Computed values

Formula  Space group  Theory  Result
BeSn(BO3)2  R-3  r2SCAN meta-GGA  unit cell volume (hexagonal axes, Z = 3) 254.1 Å³
Co3Sn2S2  R-3m  vdW-DF2  unit cell volume (hexagonal axes, Z = 3) 373.2 Å³
SrCuIn<sub>5</sub>  P4bm, tetragonal  r2SCAN meta-GGA  unit cell volume 1062 Å³; number of formula units Z 6; volume per atom 25.29 Å³
Hg<sub>4</sub>BeSeTe<sub>4</sub>  R3m, rhombohedral  PET-OMAD-S (machine-learned potential)  unit cell volume (hexagonal axes) 926.1 Å³; number of formula units Z 3
CoIr<sub>3</sub>Sb<sub>4</sub>TeSe<sub>3</sub>  R3, rhombohedral  PET-OMat-S (machine-learned potential)  unit cell volume (hexagonal axes, Z = 3) 743.2 Å³
ZrGeO3  R-3  r2SCAN meta-GGA  unit cell volume (hexagonal axes) 494.4 Å³; number of formula units Z 6
PdAuO<sub>2</sub>  C2/m, monoclinic  r²SCAN+rVV10  unit cell volume (16 atoms) 218.7 Å³
WMo2N3  P-3m1  MACE-MPA-0 (machine-learned potential)  unit cell volume 119.4 Å³; number of formula units Z 2
hexagonal LaBr3  P63/m  LAK  unit cell volume 262.2 Å³; number of formula units Z 2
TaHf2W3  P4/mmm  TPSS  unit cell volume 106.4 Å³; number of atoms in the cell 6
Y<sub>2</sub>CaSe<sub>4</sub>  Fd-3m, cubic  DFT (PBEsol)  unit cell volume (Z = 8) 1669 Å³
ScTlSSe  P-6m2, hexagonal  MS-PBEl  unit cell volume (Z = 2) 201.9 Å³